Computed values

Within r²SCAN+rVV10, Sr6Sb3O2 (space group I4/mmm) is found to have a mean Bader charge (Sr) of 1.43 e, a mean Bader charge (Sb) of -1.84 e and a mean Bader charge (O) of -1.53 e.
TiVAg (space group I4/mmm, no. 139) was studied in r²SCAN, where its resistivity times mean free path along worst axis equals 16.5 ×10⁻¹⁶ Ω m².
Within r²SCAN, Pd14AgZn (space group Amm2, no. 38) is found to have a magnetisation of 0.20 T and a spin polarisation at Fermi level of -58 %.
Within r²SCAN+rVV10, a neutral Sb vacancy in Cs3Rb2CuSb2 (space group R-3m) (32-atom cell, from the pure elements) (remark: doubtful: it includes the strain energy of another functional's geometry) is found to have a formation energy of 4.00 eV.
Within r²SCAN, AlNb3(PO4)6 (space group R3, no. 146) is found to have a shear modulus of 46.1 GPa, a Young's modulus of 118 GPa, a Poisson ratio of 0.28, a density of 3.09 g/cm³, a hydrostatic bulk modulus of 77.8 GPa and a universal anisotropy index of 1.9.
YNi2Tl (space group Pmma) was studied in r²SCAN, where its states at the Fermi level equals 0.70 per eV per atom.
P-type carriers in YAuSn (space group P6_3mc, no. 186) was studied in r²SCAN with spin–orbit coupling (remark: The undoped crystal's own electrons and holes change the coefficient by 10 μV/K or more up to 10²⁰ per cm³ at 300 K, up to 10²⁰ at 600 K and up to 10²⁰ at 900 K, and the second set's often at heavier doping and lower temperature too. Those values, of which some even have their sign reversed, hang on the overlap, and on giving electrons and holes the same relaxation time. r2SCAN can close a real gap. HSE06 gives these bands no gap), where its Seebeck coefficient at 300 K (doping 1e+18 per cm³) equals -17 μV/K, its Seebeck coefficient at 300 K (doping 1e+19 per cm³) equals -17 μV/K, its Seebeck coefficient at 300 K (doping 1e+20 per cm³) equals -11 μV/K and its Seebeck coefficient at 300 K (doping 1e+21 per cm³) equals 3 μV/K.
Within r²SCAN, MgV2Ir3 (space group P4/mmm) is found to have a mean Bader basin volume (Mg) of 5.1 Å³, a mean Bader basin volume (V) of 8.8 Å³ and a mean Bader basin volume (Ir) of 20.9 Å³.
Within r²SCAN, FeCo4RuBe24Al4Si2 (space group P3m1) is found to have a volume of 8.7 Å³/atom.
Within r²SCAN, Li3MnAl2NbO7 (space group Pc, no. 7) is found to have a largest atomic moment of 3.55 μB, a magnetisation of 0.00 T and a lead of parallel spins over the best other order of -541 meV per magnetic atom.
face-centered cubic Xe was studied in rVV10, where its electron effective mass equals 0.35 m_e.
Sr2Cd3O5 (space group Immm, no. 71) was studied in PET-OMat-S (machine-learned potential), where its lowest optical phonon at the zone centre (negative if imaginary) equals -132.4 cm⁻¹.
Within r²SCAN, AgMgAsO4 (space group I-4, no. 82) (at 300 K) is found to have a lattice thermal conductivity within one 100 nm grain (a) of 1.5 W/(m K), a lattice thermal conductivity within one 100 nm grain (b) of 1.5 W/(m K) and a lattice thermal conductivity within one 100 nm grain (c) of 1.3 W/(m K).
Li2MgUS4 (space group P2/m, no. 10) was studied in r²SCAN, where its electron mass (at 2° from a) equals 1.9 m_e, its electron mass (along b) equals 2.5 m_e and its electron mass (at 2° from the normal to the ab plane) equals 23 m_e.
Ca5Zn4Ga (space group P4/mmm, no. 123) was studied in PET-OMat-S (machine-learned potential), where its lowest optical phonon at the zone centre (negative if imaginary) equals 49.16 cm⁻¹.
Within r²SCAN, Y3MnAlS7 (space group P6_3, no. 173) is found to have a Curie Weiss temperature of -399 K and a slowest magnon speed of 1.2 km/s.
Within PBEsol+DMFT, Pt2PdAl (space group Fmmm, no. 69) is found to have a largest lasting moment of a d shell in the paramagnet of 0.035 μB, a largest instantaneous moment of a d shell of 0.757 μB and a mass enhancement of the quasiparticles of 1.020.
kesterite Ag2ZnSnTe4 was studied in r²SCAN, where its lattice thermal conductivity along a at 300 K by the Boltzmann equation in r2SCAN equals 1.73 W/(m K), its lattice thermal conductivity along b at 300 K by the Boltzmann equation in r2SCAN equals 1.73 W/(m K), its lattice thermal conductivity along c at 300 K by the Boltzmann equation in r2SCAN equals 1.70 W/(m K), its free path beyond which half of the heat is carried at 300 K by the Boltzmann equation in r2SCAN equals 114.5 nm, its mean lattice thermal conductivity with one isotope of each element at 300 K by the Boltzmann equation in r2SCAN equals 1.73 W/(m K) and its share of the heat-carrying phonons' scattering that is by four-phonon collisions at 300 K by the Boltzmann equation in r2SCAN equals 24.9 %.
Within r²SCAN+rVV10, Mg2CdCl6 (space group C2/m, no. 12) is found to have an electron mass within layers of 0.52 m_e, an electron density of states mass of 0.54 m_e, an effective density of conduction states at 300 K of 1e+19 per cm³, a distance to the next conduction band of 1.91 eV, a hole mass of 2.4 m_e and a hole mass within layers of 3.2 m_e.
CuGeSe3 (space group C2/m) was studied in r²SCAN+rVV10, where its resistivity times mean free path along worst axis equals 133 ×10⁻¹⁶ Ω m².
Within r²SCAN shifted to the HSE06 gap, NaCdGaF6 (space group P-31c, no. 163) is found to have a refractive index at 589 nm (across c) of 1.47 and a refractive index at 589 nm (along c) of 1.46.
Within r²SCAN, Sc2MgNi2 (space group P4/mbm) is found to have a resistivity times mean free path along worst axis of 19.2 ×10⁻¹⁶ Ω m².
CaMgGa (space group Pmmn, no. 59) was studied in r²SCAN, where its shear modulus equals 25.4 GPa, its Young's modulus equals 63.1 GPa, its Poisson ratio equals 0.24, its density equals 3.02 g/cm³, its hydrostatic bulk modulus equals 40.3 GPa and its universal anisotropy index equals 1.9.
Hg2V2O7 (space group Pnma, no. 62) was studied in r²SCAN, where its calculated least direct gap equals 1.89 eV and its calculated band gap with spin-orbit coupling equals 1.83 eV.